r2SCAN predicts that FeCeSi (space group P4/nmm, tetragonal) has a C$_{11}$ of 135 GPa, a C$_{12}$ of 14.2 GPa, a C$_{13}$ of 29.8 GPa, a C$_{33}$ of 103 GPa, a C$_{44}$ of 17.7 GPa and a C$_{66}$ of 87.5 GPa.
r2SCAN gives BeBaO$_{2}$ (space group P3$_{1}$21, trigonal) a formation energy per atom of -2.8 eV atom⁻¹.